Computed values

With r²SCAN+rVV10, we obtain for amorphous Al75P25 oxide (remark: a learned potential made the glass) a ⟨Z*⟩ of Al of 2.81 e, a ⟨Z*⟩ of O of -1.71 e and a ⟨Z*⟩ of P of 3.55 e.
With r²SCAN+rVV10, we obtain for melt-quenched amorphous Si₀.₇₈Ge₀.₁₂Al₀.₁O₁.₉₅ (remark: a learned potential made the glass) a ⟨Z*⟩ of Al of 2.60 e, a ⟨Z*⟩ of Ge of 3.07 e, a ⟨Z*⟩ of O of -1.61 e and a ⟨Z*⟩ of Si of 3.20 e.
Calculations on melt-quenched amorphous Zn₀.₆₆Ga₀.₃₄O₁.₁₇ with r²SCAN+rVV10 (remark: a learned potential made the glass) yield a ⟨Z*⟩ of Ga of 2.83 e, a ⟨Z*⟩ of O of -2.00 e and a ⟨Z*⟩ of Zn of 2.08 e.
Calculations on melt-quenched amorphous Zr₀.₇₅Al₀.₁₃Si₀.₁₂O₁.₉₃₅ with r²SCAN+rVV10 (remark: a learned potential made the glass) yield a ⟨Z*⟩ of Al of 3.03 e, a ⟨Z*⟩ of O of -2.38 e, a ⟨Z*⟩ of Si of 3.56 e and a ⟨Z*⟩ of Zr of 5.02 e.
With r²SCAN+rVV10, we obtain for melt-quenched amorphous SiMgOxNy (Si:Mg = 93:7, O:N = 18:82) (remark: a learned potential made the glass) a ⟨Z*⟩ of Mg of 2.14 e, a ⟨Z*⟩ of N of -2.39 e, a ⟨Z*⟩ of O of -1.99 e and a ⟨Z*⟩ of Si of 3.24 e.
Calculations on melt-quenched amorphous Sn₀.₄₈In₀.₃Ga₀.₂₂O₁.₇₄ with r²SCAN+rVV10 (remark: a learned potential made the glass) yield a ⟨Z*⟩ of Ga of 3.07 e, a ⟨Z*⟩ of In of 3.35 e, a ⟨Z*⟩ of O of -2.08 e and a ⟨Z*⟩ of Sn of 4.04 e.
Calculations on melt-quenched amorphous SiAlBOxNy (Si:Al:B = 56:22:22, O:N = 78:22) with r²SCAN+rVV10 (remark: a learned potential made the glass) yield a ⟨Z*⟩ of Al of 2.69 e, a ⟨Z*⟩ of B of 2.10 e, a ⟨Z*⟩ of N of -1.99 e, a ⟨Z*⟩ of O of -1.72 e and a ⟨Z*⟩ of Si of 3.21 e.
Calculations on amorphous Ge15Se67Te18 with r²SCAN+rVV10 (remark: a learned potential made the glass) yield a ⟨Z*⟩ of Ge of 2.47 e, a ⟨Z*⟩ of Se of -0.76 e and a ⟨Z*⟩ of Te of 0.78 e.
Calculations on amorphous Si94Ca6 oxynitride with 27% N with r²SCAN+rVV10 (remark: a learned potential made the glass; the cells have voids) yield a ⟨Z*⟩ of Ca of 2.36 e, a ⟨Z*⟩ of N of -2.05 e, a ⟨Z*⟩ of O of -1.72 e and a ⟨Z*⟩ of Si of 3.12 e.
Calculations on melt-quenched amorphous HfAlOxNy (Hf:Al = 60:40, O:N = 59:41) with r²SCAN+rVV10 (remark: a learned potential made the glass) yield a ⟨Z*⟩ of Al of 2.89 e, a ⟨Z*⟩ of Hf of 4.65 e, a ⟨Z*⟩ of N of -2.96 e and a ⟨Z*⟩ of O of -2.42 e.
With r²SCAN+rVV10, we obtain for amorphous Si56B29Al15 oxynitride with 30% N (remark: a learned potential made the glass; the cells have voids) a ⟨Z*⟩ of Al of 2.70 e, a ⟨Z*⟩ of B of 2.04 e, a ⟨Z*⟩ of N of -2.00 e, a ⟨Z*⟩ of O of -1.71 e and a ⟨Z*⟩ of Si of 3.20 e.
With r²SCAN+rVV10, we obtain for amorphous Ge20P10Se52Te18 (remark: a learned potential made the glass) a ⟨Z*⟩ of Ge of 2.42 e, a ⟨Z*⟩ of P of 0.92 e, a ⟨Z*⟩ of Se of -1.15 e and a ⟨Z*⟩ of Te of 0.20 e.
With r²SCAN+rVV10, we obtain for amorphous Sn63In29Ga8 oxide (remark: a learned potential made the glass) a ⟨Z*⟩ of Ga of 3.06 e, a ⟨Z*⟩ of In of 3.39 e, a ⟨Z*⟩ of O of -2.10 e and a ⟨Z*⟩ of Sn of 4.10 e.
With r²SCAN+rVV10, we obtain for melt-quenched amorphous As₂₀Sb₃₄Se₄₆ (remark: a learned potential made the glass) a ⟨Z*⟩ of As of 0.20 e, a ⟨Z*⟩ of Sb of 2.74 e and a ⟨Z*⟩ of Se of -2.11 e.
With r²SCAN+rVV10, we obtain for amorphous As16Sn13Se71 (remark: a learned potential made the glass) a ⟨Z*⟩ of As of 1.76 e, a ⟨Z*⟩ of Se of -0.97 e and a ⟨Z*⟩ of Sn of 3.09 e.
With r²SCAN+rVV10, we obtain for amorphous Si oxynitride with 25% N (remark: a learned potential made the glass; the cells have voids) a ⟨Z*⟩ of N of -2.01 e, a ⟨Z*⟩ of O of -1.70 e and a ⟨Z*⟩ of Si of 3.15 e.
With r²SCAN+rVV10, we obtain for amorphous Si63N37 at 2.482 g/cm³ (remark: a learned potential made the glass) a ⟨Z*⟩ of N of -3.02 e and a ⟨Z*⟩ of Si of 1.78 e.
With r²SCAN+rVV10, we obtain for melt-quenched amorphous Si–C–N–H (64 at.% Si, 10 at.% C, 18 at.% N and 8 at.% H, density 2.535 g/cm³) (remark: a learned potential made the glass) a ⟨Z*⟩ of C of -2.90 e, a ⟨Z*⟩ of H of -0.51 e, a ⟨Z*⟩ of N of -3.19 e and a ⟨Z*⟩ of Si of 1.43 e.
Calculations on amorphous Ge28S56Se16 with r²SCAN+rVV10 (remark: a learned potential made the glass) yield a ⟨Z*⟩ of Ge of 2.41 e, a ⟨Z*⟩ of S of -1.05 e and a ⟨Z*⟩ of Se of -0.63 e.
With r²SCAN+rVV10, we obtain for melt-quenched amorphous Si₀.₅₉Al₀.₄₁O₁.₇₉₅ (remark: a learned potential made the glass) a ⟨Z*⟩ of Al of 2.65 e, a ⟨Z*⟩ of O of -1.64 e and a ⟨Z*⟩ of Si of 3.14 e.
With r²SCAN+rVV10, we obtain for melt-quenched amorphous Pb₀.₅Bi₀.₃Ba₀.₂O₁.₁₅ (remark: a learned potential made the glass) a ⟨Z*⟩ of Ba of 2.78 e, a ⟨Z*⟩ of Bi of 3.37 e, a ⟨Z*⟩ of O of -2.48 e and a ⟨Z*⟩ of Pb of 2.57 e.
Calculations on melt-quenched amorphous Ta₀.₅₉Al₀.₁₈Zr₀.₁₈Si₀.₀₅O₂.₂₀₅ with r²SCAN+rVV10 (remark: a learned potential made the glass) yield a ⟨Z*⟩ of Al of 3.24 e, a ⟨Z*⟩ of O of -2.32 e, a ⟨Z*⟩ of Si of 3.93 e, a ⟨Z*⟩ of Ta of 5.75 e and a ⟨Z*⟩ of Zr of 5.33 e.
With r²SCAN+rVV10, we obtain for amorphous Al65La25Sr10 oxide (remark: a learned potential made the glass) a ⟨Z*⟩ of Al of 2.64 e, a ⟨Z*⟩ of La of 3.91 e, a ⟨Z*⟩ of O of -2.03 e and a ⟨Z*⟩ of Sr of 2.49 e.
Calculations on melt-quenched amorphous SiAlOxNy (Si:Al = 73:27, O:N = 42:58) with r²SCAN+rVV10 (remark: a learned potential made the glass) yield a ⟨Z*⟩ of Al of 2.79 e, a ⟨Z*⟩ of N of -2.29 e, a ⟨Z*⟩ of O of -1.95 e and a ⟨Z*⟩ of Si of 3.22 e.
Calculations on melt-quenched amorphous As₁₄Ge₂₂Se₅₃Te₁₁ with r²SCAN+rVV10 (remark: a learned potential made the glass) yield a ⟨Z*⟩ of As of 1.41 e, a ⟨Z*⟩ of Ge of 2.37 e, a ⟨Z*⟩ of Se of -1.29 e and a ⟨Z*⟩ of Te of -0.43 e.
Calculations on amorphous Al46La38Hf16 oxide with r²SCAN+rVV10 (remark: a learned potential made the glass) yield a ⟨Z*⟩ of Al of 2.74 e, a ⟨Z*⟩ of Hf of 4.60 e, a ⟨Z*⟩ of La of 4.04 e and a ⟨Z*⟩ of O of -2.23 e.
Calculations on amorphous In61Ga26Sn13 oxide with r²SCAN+rVV10 (remark: a learned potential made the glass) yield a ⟨Z*⟩ of Ga of 3.00 e, a ⟨Z*⟩ of In of 3.28 e, a ⟨Z*⟩ of O of -2.11 e and a ⟨Z*⟩ of Sn of 4.05 e.
Calculations on amorphous Zn66Si22Ga12 oxide with r²SCAN+rVV10 (remark: a learned potential made the glass) yield a ⟨Z*⟩ of Ga of 2.83 e, a ⟨Z*⟩ of O of -1.89 e, a ⟨Z*⟩ of Si of 3.20 e and a ⟨Z*⟩ of Zn of 2.08 e.
Calculations on amorphous Hf53Zr34Ti13 oxide with r²SCAN+rVV10 (remark: a learned potential made the glass) yield a ⟨Z*⟩ of Hf of 5.10 e, a ⟨Z*⟩ of O of -2.53 e, a ⟨Z*⟩ of Ti of 4.76 e and a ⟨Z*⟩ of Zr of 5.17 e.
With r²SCAN+rVV10, we obtain for amorphous La58Ba42 oxide (remark: a learned potential made the glass) a ⟨Z*⟩ of Ba of 2.64 e, a ⟨Z*⟩ of La of 3.89 e and a ⟨Z*⟩ of O of -2.61 e.
Calculations on amorphous Ti72Nb28 oxide with r²SCAN+rVV10 (remark: a learned potential made the glass) yield a ⟨Z*⟩ of Nb of 6.42 e, a ⟨Z*⟩ of O of -2.63 e and a ⟨Z*⟩ of Ti of 5.37 e.
Calculations on melt-quenched amorphous Ge₁₅S₂₁Sb₁₇Te₄₇ with r²SCAN+rVV10 (remark: a learned potential made the glass) yield a ⟨Z*⟩ of Ge of 2.50 e, a ⟨Z*⟩ of S of -2.21 e, a ⟨Z*⟩ of Sb of 3.39 e and a ⟨Z*⟩ of Te of -1.06 e.